Simulation summary

Cl4I2PuRb2 [C2/m, no. 12] | r2SCAN+rVV10 | distance to the convex hull 55 meV per atom | atomisation energy per atom 3.50 eV atom⁻¹ | ρ 4.23 g/cm³ | ΔH_f (incl. SOC) -2.003 eV atom⁻¹
intermetallic MgPtAu2 [I-4m2, no. 119] | DFT-r2SCAN | computed band-gap energy (incl. SOC) 0.00 eV
Mg5S4Se [I4/mmm, no. 139], F on the S site, site multiplicity 4, Wyckoff letter e, coordinates 0 0 0.1 | r2SCAN with HSE06 band edges | (0/+1) defect level above the top of the valence band 3.42 eV | donor ionization energy (0/+1) 0.10 eV
CaPd2PtB [P4/mmm] | DFT-r2SCAN | ε″ (interband, 0.5 eV) 34 | ε″ (interband, 0.75 eV) 25 | ε″ (interband, 1 eV) 14 | ε″ (interband, 1.25 eV) 11 | ε″ (interband, 1.5 eV) 15 | ε″ (interband, 2 eV) 25
V2WMoC3 (vanadium tungsten molybdenum carbide) [Cm, no. 8] | DFT-r2SCAN | ε″ (interband, 3 eV) 17 | ε″ (interband, 5 eV) 12
AlClO [Pmmn, no. 59], 300 K | r2SCAN+rVV10 | 100 × F_cubic/F_harmonic at classical thermal displacements 12 | percentage of the inverse lifetime of heat-carrying phonons due to four-phonon collisions 5 | off-diagonal contribution to lattice thermal conductivity in percent 1
intermetallic ZrTi2 [P6/mmm, no. 191] | DFT-r2SCAN | bulk modulus B 96 GPa
Ca2Mg(BO3)2 [R-3m] | DFT-r2SCAN | V_zz(Ca) 2.67 ×10²¹ V/m² | asymmetry parameter of the electric field gradient at Ca 0.00 | absolute value of eQV_zz/h at the calcium nucleus 2.64 MHz | highest NQR transition frequency for Ca 0.565 MHz | V_zz(Mg) -0.70 ×10²¹ V/m² | asymmetry parameter of the electric field gradient at Mg 0.00